First-principles data

When NiAs-type scandium monotelluride is calculated with MS1, the mean atomic volume is 26 Å³/atom.
When the (114) surface of Sc4PtSi4 (C2/m) is calculated with r2SCAN meta-GGA, the E_vac − EF is 4.2 eV.
We ran HSE06 hybrid DFT on Sr₂PtSnO₆ (P2₁/c, no. 14) and found that its theoretical electronic band gap is 2.2 eV.
When BaCa₂P₂ (P3̄m1, no. 164) is calculated with r²SCAN+rVV10 and r²SCAN, the dimensionless Fröhlich coupling strength for electrons is 1.55, the electron polaron stabilization energy is 49 meV, the electron polaron mass is 0.82 m0 and the effective LO phonon energy ħω_LO is 31 meV.
When LaIrPtIn₅ (Imm2, no. 44) is calculated with r2SCAN meta-GGA, the Im ε_inter at ħω = 3 eV is 15 and the Im ε_inter at ħω = 5 eV is 7.6.
We ran HSE06 hybrid DFT on Rb₂LuGaBr₅Cl (P1, no. 1) (remark: doubtful: the cell and its end members may not have kept one structure) and found that its mixing enthalpy with respect to R3̄ Rb₂LuGaBr₆ and R3̄ Rb₂LuGaCl₆ is -2.102 meV atom⁻¹.
We ran DFT (PBEsol) on Ba₂MgAgAl₄ (C2/m, no. 12) (uniaxial [010] strain of +1.6%, laterally clamped) and found that its theoretical electronic band gap is 0.0 eV.
When Ti₃CrRh₂ (P4/mmm, no. 123) is calculated with r2SCAN meta-GGA, the lightness (L*) is 76, the CIE 1976 a* coordinate is 2, the color parameter b* is -1 and the CIE 1976 a,b chroma is 2.
We ran r2SCAN meta-GGA on Mg₂CoRuGe₂ (Ibam, no. 72) and found that its bulk elastic modulus is 101 GPa.
We ran r²SCAN+rVV10 on AgInZrSe₃ (P2₁/m, no. 11) and found that its conduction-band density-of-states effective mass is 4.0 m0, its CB effective density of states at 300 K is 2e+20 per cm³, its energy distance from the lowest conduction band to the next is 0.14 eV, its hole effective mass is 0.42 m0, its hole density-of-states effective mass is 0.43 m0 and its NV (300 K) is 7.1e+18 per cm³.
We ran r²SCAN+rVV10 shifted to the HSE06 gap on RbNaTiS₃ (Cmcm, no. 63) and found that its refractive index in the long-wavelength limit is 2.24, its high-frequency relative permittivity is 5.02, its RI at 589 nm is 2.48, its zero-frequency electronic birefringence Δn(0) is 0.220, its optical birefringence at 589 nm is 0.403 and its direct-transition absorption onset at α = 1 × 10⁴ cm⁻¹ is 2.46 eV.
When an oxygen-site vacancy in TiSnO₄ (I4₁md, no. 109) (8b site (0, 0.2, 0.24)) is calculated with DD-RSH-CAM (remark: further charges may be stable), the (2+/0) charge transition level above the VBM is 3.41 eV and the (2+/0) charge transition level below the CBM is 1.14 eV.
We ran r2SCAN meta-GGA on HfAg₉ (C2/m, no. 12) and found that its per-atom electron population of the occupied Hf(5d) states is 3.2, its normalized first moment of the occupied Hf 5d projected density of states about EF is -2.52 eV, its per-atom electron population of the occupied Ag(4d) states is 9.8 and its normalized first moment of the occupied Ag 4d projected density of states about EF is -4.96 eV.
When interstitial H next to interstitial H in alpha-quartz SiO2 (P3221) is calculated with PBE0, the binding energy (Hᵢ′ + Hᵢ• → (Hᵢ–Hᵢ)×, isolated defects minus complex) is 3.71 eV.
We ran PET-MAD-S 1.6 (machine-learned potential) on In₃Al₂N₂P₃ (R3m, no. 160) (ε_biax = -3% in the (0001) plane) and found that its mean atomic volume is 18 Å³/atom.
When a film of cubic Ge(110) on tetragonal CdSiAs₂(110) is calculated with HSE06 hybrid DFT (remark: not checked against measurements), the valence band offset Ev(film) − Ev(substrate) is 0.81 eV and the conduction band offset Ec(film) − Ec(substrate) is 0.06 eV.
We ran r2SCAN meta-GGA on ScPt₂Al (Pmmm, no. 47) and found that its N_3d(EF) of Sc in states/(eV·Sc atom) is 0.45, its N_5d(EF) of Pt in states/(eV·Pt atom) is 0.21 and its N_3p(EF) of Al in states/(eV·Al atom) is 0.19.
When F on O's site in ZrTiO4 (P2/c) (site 4g at 0.24 0.08 0.59) is calculated with r²SCAN with HSE06 band edges (remark: further charges may be stable), the (+/0) charge transition level above the VBM is 3.90 eV and the (+/0) charge transition level below the CBM is 0.84 eV.
When a film of trigonal SnSe₂(0001) on zircon-type ZrSiO₄(100) is calculated with r²SCAN+rVV10 with HSE06 band edges, the valence band offset Ev(film) − Ev(substrate) is 2.52 eV and the conduction band offset Ec(film) − Ec(substrate) is -2.70 eV.
When Hf₃Ir₅B₂ (P4/mbm, no. 127) is calculated with r²SCAN with spin–orbit coupling (remark: The undoped crystal's own electrons and holes change the coefficient by 10 μV/K or more up to 10²¹ per cm³ at 300 K, up to 10²¹ at 600 K and up to 10²¹ at 900 K, and the second set's often at heavier doping and lower temperature too. Those values, of which some even have their sign reversed, hang on the overlap, and on giving electrons and holes the same relaxation time. r2SCAN can close a real gap. HSE06 gives these bands no gap), the thermopower S (undoped, a direction, 300 K) is -35 uV/K, the thermopower S (undoped, a direction, 600 K) is -62 uV/K, the thermopower S (undoped, a direction, 900 K) is -75 uV/K, the intrinsic Scc(300 K) is 1 uV/K, the intrinsic Scc(600 K) is 0 uV/K and the intrinsic Scc(900 K) is -2 uV/K.
We ran r2SCAN meta-GGA on a neutral oxygen-site vacancy in Nb₂O₂(Se₂O₅)(SeO₃)₂ (Pc, no. 7) (Wyckoff position 2a at (0.68, 0.25, 0.96), O-rich limit) and found that its E_f (unrelaxed) is 2.36 eV and its net magnetic moment change Δμ is 0.0 μB.
When HgGa₄As₄Se (R3m, no. 160) is calculated with PET-OMAD-S+D3(BJ) (machine-learned potential), the ΔHf is -0.2 eV atom⁻¹.
When Ir₂Ni₃Pt₉Ag₂ (I4/mmm, no. 139) is calculated with DFT (PBEsol) (remark: doubtful), the D(E) averaged from about 0.4 eV below to about 0.4 eV above EF is 1.250 states/eV per atom.
When Ca₂YIn₉ (P4/mmm, no. 123) is calculated with r2SCAN meta-GGA, the theoretical electronic band gap is 0.0 eV.
When MnTi₂Te₄ (C2/m, no. 12) is calculated with r2SCAN meta-GGA, the NN Ti–Te separation is 2.74 Å and the NN Mn–Te separation is 2.82 Å.
When a silver antisite on the bismuth site in rhombohedral silver bismuth selenide (R3̄m, no. 166) is calculated with HSE06 hybrid DFT (remark: further charges may be stable), the (0/-) charge transition level above the VBM is 0.00 eV, the (0/-) charge transition level below the CBM is 0.72 eV, the (-/2-) charge transition level above the VBM is 0.00 eV and the (-/2-) charge transition level below the CBM is 0.72 eV.
We ran sX-LDA on InBiV₂O₈ (P2/c, no. 13) (2/2 SL) and found that its median optical transition energy E_med is 7.204 eV.
When Ag5Au2Zn12 (C2/m) is calculated with r2SCAN meta-GGA, the avg. Bader charge (Ag) is -0.26 e, the avg. Bader charge (Au) is -0.86 e and the avg. Bader charge (Zn) is 0.25 e.
We ran r²SCAN+rVV10 on a-Ge₂₃.₂Si₅.₈Al₅.₁O₆₅.₈ (remark: a learned potential made the glass) and found that its mass per unit volume is 3.252 g/cm^3, its E-modulus is 49.299 GPa, its average coordination number of the cations is 4.020, its average bond length d_avg is 1.728 Å and its formation energy E_f is -2.092 eV atom⁻¹.
We ran r2SCAN meta-GGA on SrLa₅Sn₃ (P6₃/mcm, no. 193) and found that its mean atomic volume is 33 Å³/atom.
When FeNiPt₄ (Cmmm, no. 65) is calculated with DFT (PBEsol), the room-temperature resistivity is 5 μΩ·cm.
When In2AlPAs2 (P3m1) (at 1.5 GPa) is calculated with HSE06 hybrid DFT, the theoretical Eg (direct) is 1.330 eV and the harmonic mean of the directional hole effective masses is 0.205 m0.